{"formula": "Pd5Be4Zn", "sg": "P4/mmm", "xc": "r2SCAN", "volume of the unit cell (10 atoms) [Å³]": 116.9}
{"formula": "La2Rh4GaAl3", "sg": "P-4m2", "xc": "mBEEF", "volume of the unit cell [Å³]": 185.4, "number of formula units Z": 1}
{"formula": "AuMnF₆", "sg": "I4/mmm", "xc": "r²SCAN+U", "volume of the unit cell [Å³]": 276.6, "number of atoms in the cell": 16, "volume per atom [Å³]": 17.29}
{"formula": "Al₂In₃Sb₂As₃", "sg": "R3m", "xc": "N12", "volume of the unit cell (hexagonal axes) [Å³]": 847.4, "number of formula units Z": 3}